| crystal | symmetry | system | theory | result | measured |
|---|---|---|---|---|---|
| Bi2NiTiO6 | P21/c | - | r2SCAN+U | calculated electronic band gap 2.61 eV | - |
| NiRhSi | Pnma | - | DFT (r2SCAN) | product of resistivity and electron mean free path along the least favourable axis 22.0 ×10⁻¹⁶ Ω m² | - |
| RbSrAsS₄ | P2₁/m | - | r2SCAN+rVV10 | average Bader volume per Rb atom 28.2 Å³; average Bader volume per Sr atom 19.0 Å³; average Bader volume per As atom 13.8 Å³; average Bader volume per S atom 33.3 Å³ | - |
| Ba2UTiS6 | C2/m | - | r2SCAN+rVV10 | product of resistivity and electron mean free path along the least favourable axis 154 ×10⁻¹⁶ Ω m²; spin polarization of the current 100 % | - |
| LaPrGd₂Cu₂TiO₁₀ | P2₁ | - | r2SCAN+U | formation energy per atom -3.03 eV/atom | - |
| BaSrAuGeSi₂ | Fmmm | - | DFT (r2SCAN) | percentage of solar radiation absorbed by an opaque slab 56 %; T_vis of a 10 nm film 27 %; width of the photon-energy range with hyperbolic dispersion 0.00 eV; mean imaginary dielectric constant ε₂ due to interband transitions at wavelengths of 800 to 2500 nm 15 | - |
| TbPtSb | F-43m | N on Sb's site | r2SCAN with HSE06 band edges | zero-phonon line for electron capture in charge state 0 0.58 eV; lattice reorganization energy λ (e⁻ capture, initial q = 0) 0.08 eV; photoluminescence peak energy for radiative recombination of a conduction-band electron with the defect in charge state 0 0.50 eV; emission FWHM at 300 K for electron capture in charge state 0 0.15 eV | - |
| K | Im-3m | +2% biaxial strain in the (001) plane | HISS | calculated electronic band gap 0.00 eV | unstrained K (bcc, Im-3m): band gap = 0 eV (a metal, no gap) |
| YHgIn2 | P4/mmm | - | DFT (r2SCAN) | mean atomic volume 24.0 Å^3/atom | - |
| FeVTe2 | P21/c | - | r2SCAN+rVV10 | energy above hull (E_hull) 49 meV per atom; cohesive energy 4.08 eV/atom; ρ_calc 6.32 g/cc; SOC-corrected formation energy -0.354 eV/atom | - |
| AgZn₂MnSe₄ | I4̄2m | - | DFT (r2SCAN) | d(log moment)/d(log volume) 0.47; inverse volume compressibility 58.4 GPa | - |
| Ga₄GeS₇ | Pc | - | DFT (r2SCAN) | average Bader volume per Ga atom 12.5 Å³; average Bader volume per Ge atom 24.7 Å³; average Bader volume per S atom 28.5 Å³ | - |
| HfCuSi | I4/mmm | - | DFT (r2SCAN) | formation energy per atom -0.64 eV/atom | - |
| PdPtFeTe₆ | P312 | - | DFT (r2SCAN) | N(E) within ~0.2 eV of EF 0.537 states/eV per atom; spin polarization ratio near the Fermi energy -42.87 %; maximum site-projected spin moment 0.833 Bohr magnetons | - |
| TiSn₂O₄ | P4₂/mbc | - | r2SCAN+U | ρ_calc 5.36 g/cc; energy relative to competing phases 23 meV per atom | - |
| SmCo₄B | P6/mmm | - | DFT (r2SCAN) | Re εr at 633 nm wavelength -4.6; ε2 at 633 nm 23 | - |